DFT results

DFT-r2SCAN gives Zn2Ga5Al2 [P-1] a Bader volume averaged over Zn sites of 17.0 Å^3, a Bader volume averaged over Ga sites of 19.3 Å^3 and a Bader volume averaged over Al sites of 13.2 Å^3.

DFT-r2SCAN predicts that hexagonal NaHgIn [P6̄m2] has a Bader volume averaged over Na sites of 9.8 Å^3, a Bader volume averaged over Hg sites of 33.7 Å^3 and a Bader volume averaged over In sites of 31.0 Å^3.

DFT-r2SCAN predicts that NbMoCo6 [P-6m2] has a Bader volume averaged over Nb sites of 11.9 Å^3, a Bader volume averaged over Mo sites of 12.9 Å^3 and a Bader volume averaged over Co sites of 11.2 Å^3.

r²SCAN+rVV10 gives Rb3NaNp3S8 [R-3m] a Bader volume averaged over Rb sites of 28.7 Å^3, a Bader volume averaged over Na sites of 9.0 Å^3, a Bader volume averaged over Np sites of 19.4 Å^3 and a Bader volume averaged over S sites of 33.7 Å^3.

DFT-r2SCAN predicts that CaMgAuIn [Cmc21] has a Bader volume averaged over Ca sites of 15.2 Å^3, a Bader volume averaged over Mg sites of 8.6 Å^3, a Bader volume averaged over Au sites of 36.5 Å^3 and a Bader volume averaged over In sites of 33.4 Å^3.

r²SCAN+U gives K4CoO4 [P42/nmc] a Bader volume averaged over K sites of 19.4 Å^3, a Bader volume averaged over Co sites of 8.5 Å^3 and a Bader volume averaged over O sites of 18.2 Å^3.

DFT-r2SCAN gives orthorhombic La₂GeSi [Amm2] a Bader volume averaged over La sites of 25.2 Å^3, a Bader volume averaged over Ge sites of 27.8 Å^3 and a Bader volume averaged over Si sites of 27.1 Å^3.

DFT-r2SCAN predicts that Sc2PtSi3 [Fmmm] has a Bader volume averaged over Sc sites of 11.3 Å^3, a Bader volume averaged over Pt sites of 27.9 Å^3 and a Bader volume averaged over Si sites of 17.9 Å^3.